First-principles data

We ran r²SCAN+rVV10 on LaInI4 (space group C2/m) and found that its total magnetic moment is 0.00 μB/formula unit. When InFeNiO4 (space group R3m) is calculated with GGA-PBE (remark: doubtful; other calculations of this phase find no net moment), the total magnetic moment is 6.14 μB per formula unit. We ran HSE on CaCuO2 (space group Cmmm) and found that its net moment is 0.00 μB/formula unit. When YScO2(O2) (space group P2_1/c) is calculated with r²SCAN, the total magnetic moment per formula unit is 0.00 μB. We ran HSE on Cu2Al2Se3S (space group C2) and found that its net moment per formula unit is 0.00 μB. When W2OsB (space group Pnma) is calculated with GGA-PBE, the magnetic moment is 0.00 μB/formula unit. We ran r²SCAN on Li2SeO4 (space group R-3) and found that its net magnetic moment is 0.00 μB/formula unit. When BiMg2O4 (space group Fd-3m) is calculated with r²SCAN, the total spin moment is 0.00 μB per formula unit. When PbGe2Br3Cl3 (space group P31m) is calculated with rev-vdW-DF2, the total magnetic moment is 0.00 μB/formula unit. When CoAu3 (space group R-3m) is calculated with GGA-PBEsol (remark: another spin order may be lower), the net magnetic moment is 1.81 μB/formula unit. We ran rev-vdW-DF2 on HfSe3 (space group P2_1/m) and found that its total magnetic moment per formula unit is 0.00 μB. When KBa2Au3 (space group P-3m1) is calculated with GGA-PBE, the magnetic moment per formula unit is 0.00 μB. We ran r²SCAN on FeCo4Ga3 (space group P4/mmm) (remark: other calculations of this phase find no net moment) and found that its total magnetic moment is 5.66 μB per formula unit. When Sr2(VO)3(SeO3)5 (space group Pnma) is calculated with LDA (remark: in its own antiferromagnetic order), the total magnetic moment per formula unit is 0.00 μB. When RbK3S2 (space group P-4m2) is calculated with r²SCAN, the total spin moment is 0.00 μB/formula unit. We ran r²SCAN on Mg4CuIn3 (space group P4/mmm) and found that its net moment is 0.00 μB per formula unit.